DFT results

tetragonal ordered Zr$_{1.5}$Ti$_{0.5}$Rh in P4mm, #99 by r²SCAN => mean Bader charge on zirconium atoms 0.87 e, mean Bader charge on titanium atoms 0.92 e, mean Bader charge on rhodium atoms -1.65 e